Calculated properties

| Formula | Symmetry | Case | Functional | Result |
|---|---|---|---|---|
| Pd$_6$CuBi | P4/mmm, #123 | V$_{Pd}^{0}$ (next to 4 Cu and 8 Pd), cell size N$_{atoms}$ = 32 | r²SCAN | near-Fermi-level density of states (DOS, window half-width ≈ 0.4 eV) 0.818 states/eV per atom |
| ZnCr2O7 | P21 | - | r²SCAN | highest infrared-active longitudinal optical mode frequency 1085 cm⁻¹ |
| brown phase BaNd$_2$CuO$_5$ | - | calculated at 600 K | r²SCAN | lattice thermal conductivity along the a axis 2.0 W m-1 K-1; b-axis lattice thermal conductivity 2.0 W m-1 K-1; lattice thermal conductivity along [001] 2.2 W m-1 K-1 |
| Sr2YZrO6 | P21/c | - | HSE06 | calculated electronic band gap 0.00 eV |
| ZnTaNbO$_6$ | P2$_1$2$_1$2, #18 | - | r²SCAN | specific heat at constant volume at 298 K 0.389 J g⁻¹ K⁻¹ |
| Rb$_2$NiF$_6$ | Fm$\bar{3}$m, #225 | Rb$_{i}$ diffusion, ion charge: 1, path: the easiest | r2SCAN+U on a learned potential's paths | diffusion barrier 1.84 eV |
| pyrochlore Ca$_2$Sb$_2$O$_7$ | - | electron transport | HSE06 + spin-orbit coupling | thermopower at 900 K for a doping level of 1e+18 cm⁻³ -483 μV K⁻¹; thermopower at 900 K for a doping level of 1e+19 cm⁻³ -288 μV K⁻¹; thermopower at 900 K for a doping level of 1e+20 cm⁻³ -118 μV K⁻¹ |
| NaAlS2 | I-42d | - | LDA | calculated smallest valence-to-conduction band gap at the same k-point 3.579 eV |
| CsSnSbS$_3$ | P2$_1$/m, #11 | - | r2SCAN+rVV10 | Cs-site V$_{zz}$ 9.15 ×10²¹ V/m²; EFG asymmetry (Cs) 0.59; abs(C$_Q$) for Cs 0.759 MHz; highest Cs NQR frequency 0.157 MHz; Sn-site V$_{zz}$ -17.0 ×10²¹ V/m²; EFG asymmetry (Sn) 0.00 |
| Sc$_8$PtAu$_2$ | C2/m, #12 | V$_{Sc}^{0}$, 4i, frac. coords. 0.09 0 0.45, μ_Sc at the Sc-rich limit | r²SCAN | unrelaxed E$_{form}$ 2.10 eV; total moment difference (final − initial) 1.9 μB |
| C$_9$H$_{13}$NO$_3$ | P2$_1$, #4 | - | r2SCAN+rVV10 | VB1–VB2 splitting 0.00 eV |
| Sr$_3$Rh$_4$Ga$_4$ | I$\bar{4}$3m, #217 | - | r²SCAN | position of the reflectivity dip 480 nm; R at the reflectance dip 38 % |